Calculated properties

C6H2ClLi2N9 (P1) | r²SCAN+rVV10 | unit cell volume: 419.2 Å³ | number of atoms in the cell: 40
NaSrAs (F-43m) | HSE | unit cell volume (Z = 4): 374.0 Å³ | volume per atom: 31.17 Å³